GGA-PBEsol predicts that Mg3ZnO4 (Pm-3m) has a conventional cell volume of 75.58 Å³ and a number of formula units Z of 1.

LDA predicts that cubic HgF₂ has a conventional cell volume of 162.1 Å³, a number of formula units Z of 4 and a volume per atom of 13.50 Å³.

r²SCAN predicts that tetragonal Sr₂Cu₆P₅ (I4/mmm) has a conventional cell volume of 410.8 Å³ and a number of formula units Z of 2.

r²SCAN predicts that monoclinic CdZnP₄ (Pc) has a conventional cell volume of 257.3 Å³ and a number of formula units Z of 2.

r²SCAN gives tetragonal UZrIr₆ (P4/mmm) a conventional cell volume (Z = 1) of 127.0 Å³ and a volume per atom of 15.87 Å³.

r2SCAN+rVV10 predicts that monoclinic PtSeO₃ (P2₁/m) has a conventional cell volume (Z = 2) of 145.0 Å³.

PBEsol+D3(BJ) gives Na2ClBr (R-3m) a conventional cell volume (hexagonal axes) of 270.6 Å³ and a number of formula units Z of 3.

r2SCAN+rVV10 predicts that tetragonal Sr₂ZrNbO₆ (P4/mmm) has a conventional cell volume of 136.2 Å³ and a number of atoms in the cell of 10.

MACE-MPA-0 (machine-learned potential) gives TiV2WN2 (Imm2) a conventional cell volume (12 atoms) of 137.9 Å³ and a volume per atom of 11.49 Å³.

PET-OMat-S (machine-learned potential) gives tetragonal BaAuZn₂Si (I4mm) a conventional cell volume (Z = 2) of 220.7 Å³ and a volume per atom of 22.07 Å³.

PET-OMat-S (machine-learned potential) predicts that orthorhombic Ni₅PdAgBi (Amm2) has a conventional cell volume of 220.6 Å³, a number of formula units Z of 2 and a volume per atom of 13.79 Å³.

optPBE-vdW gives SiI3 (R-3) a conventional cell volume (hexagonal axes) of 1049 Å³, a number of formula units Z of 6 and a volume per atom of 43.73 Å³.

PBEsol+D4 predicts that orthorhombic AuInTe₂ (Pccm) (remark: doubtful: it relaxed to a cell whose proportions differ from the given one's by over 8%) has a conventional cell volume of 233.3 Å³ and a number of atoms in the cell of 8.

GGA-PBEsol gives Ge7C (C2/m) a conventional cell volume of 635.2 Å³ and a number of atoms in the cell of 32.

GGA-PBEsol predicts that zinc-blende Si₀.₅Ge₀.₅ has a conventional cell volume of 170.0 Å³ and a number of atoms in the cell of 8.

vdW-DF-cx predicts that w-BN (P63mc) has a conventional cell volume (4 atoms) of 23.93 Å³.

r²SCAN predicts that tetragonal TiFePt₁₄ (P4/mmm) has a conventional cell volume (16 atoms) of 241.3 Å³ and a volume per atom of 15.08 Å³.

PET-OMAD-S (machine-learned potential) predicts that rhombohedral MgGeSe₃ (R-3) has a conventional cell volume (hexagonal axes) of 664.9 Å³, a number of atoms in the cell of 30 and a volume per atom of 22.16 Å³.

r2SCAN+rVV10 gives SrCa(O2)2 (I41/amd) a conventional cell volume of 306.5 Å³ and a number of atoms in the cell of 24.

r²SCAN gives tetragonal Li₆VBr₇Cl (I4mm) a conventional cell volume (Z = 2) of 636.6 Å³.

mBEEF predicts that orthorhombic Co₂N (Pnnm) has a conventional cell volume (Z = 2) of 52.42 Å³.

optB86b-vdW predicts that tetragonal CO₂ (P4₂/mnm) has a conventional cell volume of 84.16 Å³ and a number of formula units Z of 2.

LDA gives monoclinic Pb₃Ge₈C (Pm) a conventional cell volume of 284.3 Å³ and a number of atoms in the cell of 12.

r²SCAN predicts that monoclinic GdCu₈Mg₃AlSi₃Te₄Se₁₂ (Pm) has a conventional cell volume of 754.6 Å³ and a number of formula units Z of 1.